{"compound": "MgTi₂O₅", "space_group": "P2₁, no. 4", "method": "HSE06", "theoretical smallest direct gap [eV]": 4.70, "theoretical band gap with SOC [eV]": 4.63, "experiment": "MgTi2O5 (Cmcm): band gap = 3.6 eV (298 K); MgTi2O5 (pseudobrookite, Cmcm): band gap = 3.4 eV"}
{"compound": "La₂Ni₂O₅", "space_group": "P4₂/m, no. 84", "method": "r²SCAN+U", "∂E_g/∂p [meV/GPa]": 12.1, "theoretical band gap volume deformation potential [eV]": -1.76, "theoretical direct band gap deformation potential ∂E_g,dir/∂ln V [eV]": -1.79, "bulk modulus B [GPa]": 146}